Calculated properties

Within OFR2, Ti3Sn (Pm-3m) is found to have a volume of the conventional unit cell of 70.44 Å³ and a number of formula units Z of 1. Y2TaNbSe8 (C2) was studied in PET-OMAD-S (machine-learned potential), where its conventional cell volume (24 atoms) equals 572.2 Å³ and its volume per atom equals 23.84 Å³. HgPbSe2 (P-4m2) was studied in PBEsol, where its unit cell volume (Z = 1) equals 135.1 Å³. Within optB88-vdW, InAl5N5Sb (P3m1) is found to have a conventional cell volume (12 atoms) of 172.1 Å³. Tl2SnTe2 (P1) was studied in r2SCAN+rVV10, where its unit cell volume equals 501.8 Å³ and its number of formula units Z equals 3. Within revPBE, Ni2NbSn (Fm-3m) is found to have a volume of the conventional unit cell (Z = 4) of 242.1 Å³. ScNi2Cd (Fm-3m) was studied in PBEsol, where its unit cell volume (Z = 4) equals 234.6 Å³. LaBi2O4Cl (P4/mmm) was studied in r²SCAN, where its cell volume (8 atoms) equals 143.1 Å³. Mn2WAl (Fm-3m) was studied in r²SCAN, where its unit cell volume (Z = 4) equals 228.2 Å³. RbLiHgTe2 (I-4m2) was studied in r2SCAN+rVV10, where its cell volume (Z = 2) equals 315.4 Å³. Ca2MgMoO6 (P21/c) was studied in r2SCAN+U, where its unit cell volume (20 atoms) equals 230.0 Å³. Cd2ZnSe2Te (I-4m2) was studied in Stillinger-Weber (force field), where its unit-cell volume (Z = 2) equals 333.5 Å³.